Simulation summary

BaMgRuP (space group No. 129) by r2SCAN+rVV10 → interband ε2 (0.5 eV) 33, interband ε2 (0.75 eV) 24, interband ε2 (1 eV) 22, interband ε2 (1.25 eV) 17, interband ε2 (1.5 eV) 14, interband ε2 (2 eV) 10
Y8Se3S4 (space group C2/m) by DFT-r2SCAN → interband ε2 (3 eV) 3.8, interband ε2 (5 eV) 4.2
Sr₂Zn₇In (space group No. 115) by DFT-r2SCAN → interband ε2 (3 eV) 8.0, interband ε2 (5 eV) 4.1
Sc₃SiN (space group No. 127) by DFT-r2SCAN → interband ε2 (3 eV) 12, interband ε2 (5 eV) 8.2
TiMo (space group No. 59) by DFT-r2SCAN → interband ε2 (3 eV) 20, interband ε2 (5 eV) 13
Pd₅AgZn₆ (space group No. 65) by DFT-r2SCAN → interband ε2 (3 eV) 7.7, interband ε2 (5 eV) 6.4
NiCu₃ (space group No. 65) by DFT-r2SCAN → interband ε2 (3 eV) 7.9, interband ε2 (5 eV) 5.8
Y₃NiGa₃Ge₂ (space group No. 189) by DFT-r2SCAN → interband ε2 (0.5 eV) 28, interband ε2 (0.75 eV) 17, interband ε2 (1 eV) 17, interband ε2 (1.25 eV) 23, interband ε2 (1.5 eV) 26, interband ε2 (2 eV) 19
LaCuIn₄ (space group No. 63) by DFT-r2SCAN → interband ε2 (3 eV) 14, interband ε2 (5 eV) 5.9
Sc₂MnRh₅B₂ (space group No. 127) by DFT-r2SCAN → interband ε2 (0.5 eV) 29, interband ε2 (0.75 eV) 39, interband ε2 (1 eV) 28, interband ε2 (1.25 eV) 27, interband ε2 (1.5 eV) 28, interband ε2 (2 eV) 21
TlCa₃I₈ (space group No. 166) by r2SCAN+rVV10 → interband ε2 (0.5 eV) 0.00, interband ε2 (0.75 eV) 0.00, interband ε2 (1 eV) 0.08, interband ε2 (1.25 eV) 0.71, interband ε2 (1.5 eV) 1.5, interband ε2 (2 eV) 1.4
ScPt₈ (space group No. 139) by DFT-r2SCAN → interband ε2 (0.5 eV) 107, interband ε2 (0.75 eV) 74, interband ε2 (1 eV) 49, interband ε2 (1.25 eV) 37, interband ε2 (1.5 eV) 28, interband ε2 (2 eV) 21